When CdOs₅Ti₆ in #123 is calculated with DFT (PBEsol), the unit-cell volume is 179.4 Å³ and the number of atoms in the cell is 12. We ran DFT (PBEsol) on Hf₂PbCaO₆ in #123 and found that its volume of the conventional unit cell is 136.2 Å³ and its number of formula units Z is 1. When palladium diphosphide in #15 is calculated with DFT (PBEsol), the volume of the unit cell is 196.9 Å³, the number of atoms in the cell is 12 and the volume per atom is 16.41 Å³. When Al₄Se₃S in #156 is calculated with DFT-LDA, the volume of the conventional unit cell is 184.6 Å³ and the number of formula units Z is 1. We ran MACE-MPA-0 (machine-learned potential) on WTeO6 in R-3 and found that its cell volume V (hexagonal axes, Z = 3) is 302.9 Å³ and its volume per atom is 12.62 Å³. We ran PET-OMat-S+D3(BJ) (machine-learned potential) on AuLaSe₂ in #58 and found that its cell volume (Z = 2) is 219.4 Å³. When Nb₃Hf₃Si₂ in #155 is calculated with DFT (PBEsol), the unit cell volume (hexagonal axes, Z = 3) is 420.7 Å³. We ran DFT (PBEsol) on bismuth thiophosphate in #73 and found that its unit cell volume is 2218 Å³ and its number of atoms in the cell is 96. We ran r²SCAN+U on NaNiO2 in C2/c and found that its unit cell volume (Z = 4) is 156.5 Å³ and its volume per atom is 9.780 Å³. When Ga₄Ba₃O₉ in #2 is calculated with PBE0, the conventional cell volume is 537.6 Å³, the number of atoms in the cell is 32 and the volume per atom is 16.80 Å³. When CuAl2-type iron digermanide is calculated with r2SCAN meta-GGA, the volume of the unit cell (12 atoms) is 172.0 Å³ and the volume per atom is 14.33 Å³. We ran GFN1-xTB (tight binding) on SnGe in #12 and found that its cell volume is 158.2 Å³ and its number of atoms in the cell is 8. When BaNiS3 in P63/mmc is calculated with DFT (PBEsol), the unit cell volume (10 atoms) is 204.7 Å³ and the volume per atom is 20.47 Å³. When Pd₃Co₃GeSi₂ in #189 is calculated with r2SCAN meta-GGA, the unit cell volume is 117.2 Å³ and the number of formula units Z is 1. We ran r²SCANh on Ba₄As₂O in #64 and found that its conventional cell volume is 924.0 Å³, its number of formula units Z is 4 and its volume per atom is 33.00 Å³. We ran DFT (PBEsol) on Sc₃O in #193 and found that its conventional cell volume is 141.6 Å³ and its number of atoms in the cell is 8. We ran r2SCAN meta-GGA on YMg7 in P-43m and found that its conventional cell volume (32 atoms) is 774.7 Å³. When PtIr in #141 is calculated with LAK, the unit cell volume (8 atoms) is 122.1 Å³. We ran r2SCAN meta-GGA on LiMn2Te2I in Cmc21 and found that its conventional cell volume is 776.4 Å³ and its number of atoms in the cell is 24. When MoNiLi₃O₅ in #2 is calculated with r2SCAN meta-GGA, the cell volume V (20 atoms) is 177.4 Å³ and the volume per atom is 8.870 Å³. We ran rMS-RPBEl on SrAgCuSi2 in I-4m2 and found that its unit cell volume (Z = 2) is 189.0 Å³ and its volume per atom is 18.90 Å³. When bowieite (rhodium(III) sulfide) is calculated with B3LYP, the cell volume V is 327.8 Å³ and the number of atoms in the cell is 20. We ran r²SCAN+rVV10 on K₃C₄S in #166 and found that its unit cell volume (hexagonal axes, Z = 6) is 1137 Å³. We ran rev-vdW-DF2 on silicon monotelluride in #36 and found that its cell volume V is 226.6 Å³ and its number of formula units Z is 4. We ran DFT (PBEsol) on V₆CN₂ in #149 and found that its conventional cell volume is 92.59 Å³, its number of formula units Z is 1 and its volume per atom is 10.29 Å³. We ran r2SCAN meta-GGA on Cu₂AlRh in #25 and found that its unit cell volume is 102.7 Å³ and its number of formula units Z is 2. We ran PET-MAD-S 1.6 (machine-learned potential) on W₃Ta₂HfC₆ in #99 and found that its cell volume V is 130.4 Å³ and its number of formula units Z is 1. When Th₃Y in #166 is calculated with r2SCAN meta-GGA, the unit cell volume (hexagonal axes, Z = 3) is 387.8 Å³. We ran r2SCAN meta-GGA on BaSrIn2 in Fm-3m and found that its unit cell volume is 578.1 Å³ and its number of atoms in the cell is 16. We ran DFT (PBEsol) on VIn₂O₅ in #63 and found that its cell volume (Z = 4) is 418.4 Å³ and its volume per atom is 13.08 Å³. When orthorhombic TiLa₂O₅ is calculated with HSEsol, the conventional cell volume (Z = 4) is 481.0 Å³. When CdSnSe₂ in #160 is calculated with DFT-LDA, the unit cell volume (hexagonal axes, Z = 3) is 381.2 Å³ and the volume per atom is 31.77 Å³.